[r2SCAN] plutonium trifluoride (space group #194): site moments (Pu) = 4.47 μB
[LAK] CaRuIrSi2 (space group #119): density of states within about 0.2 eV of the Fermi level = 0.454 states/eV per atom